Calculated properties

At the r²SCAN level, hexagonal Zr6RhGe2 (P-62m) shows a resistivity times mean free path along worst axis of 19.0 ×10⁻¹⁶ Ω m².
At the r2SCAN with spin–orbit coupling level, orthorhombic BaSrAuN (Cmcm) (remark: The undoped crystal's own electrons and holes change the coefficient by 10 μV/K or more up to 10¹⁹ per cm³ at 300 K, up to 10²⁰ at 600 K and up to 10²¹ at 900 K, and the second set's often at heavier doping and lower temperature too. Those values, of which some even have their sign reversed, hang on the gap, and on giving electrons and holes the same relaxation time. r2SCAN usually makes a gap too narrow) shows a undoped conductivity over relaxation time (c, 300 K) of 0.090 ×10¹⁸ per Ω m s, a undoped conductivity over relaxation time (c, 600 K) of 1.3 ×10¹⁸ per Ω m s and a undoped conductivity over relaxation time (c, 900 K) of 3.9 ×10¹⁸ per Ω m s.